trigonal Y-Rh-Pd-In compound Y$_2$Rh$_3$PdIn$_2$ [P3m1]; r2SCAN; reflectance (450 nm): 52 %; reflectance (550 nm): 57 %; reflectance (633 nm): 57 %; reflectance (650 nm): 58 %
BaMg6Bi4 [I4/mmm]; r2SCAN+rVV10; states at the Fermi level per eV per atom of its element (Ba 5d): 0.86; states at the Fermi level per eV per atom of its element (Bi 6s): 0.053; states at the Fermi level per eV per atom of its element (Bi 6p): 0.18
rhombohedral AsCuGeSe [R3m]; r2SCAN; thermal pressure at 300 K (a): 1.8 MPa/K; thermal pressure at 300 K (b): 1.8 MPa/K; thermal pressure at 300 K (c): 2.1 MPa/K
cubic Ti$_7$VN$_8$ (titanium vanadium nitride) [Fm-3m]; r2SCAN; mean phonon frequency (Ti): 253 cm-1; mean phonon frequency (V): 235 cm-1; mean phonon frequency (N): 536 cm-1